crystal & space group & case & method & result \\
\hline
cubic C(100) on a rhombohedral KErS2(10-11) substrate & - & - & r²SCAN+rVV10 & closest atomic contact across the interface 1.70 Å \\
rhombohedral Rh3Zn3O8 & R-3m, no. 166 & - & r²SCAN & electron occupation of the 3d subshell per zinc atom 9.9; mean energy of the filled zinc 3d states measured from the Fermi level -5.53 eV; electron occupation of the 4d subshell per rhodium atom 7.2; mean energy of the filled rhodium 4d states measured from the Fermi level -2.56 eV; electron occupation of the 2p subshell per oxygen atom 5.0; mean energy of the filled oxygen 2p states measured from the Fermi level -4.43 eV \\
tetragonal AlInAg2Te4 & I-4, no. 82 & temperature: 600, bands: hse06, carriers: holes, doping: 19 & strained cells' levels (r²SCAN, without spin-orbit coupling) & deformation potential E_def of the valence band 2.2 eV \\
orthorhombic NiCaGeSi & Cmcm, no. 63 & - & r²SCAN & average Bader volume of Ca 13.0 Å3; average Bader volume of Ni 15.8 Å3; average Bader volume of Ge 24.5 Å3; average Bader volume of Si 15.7 Å3 \\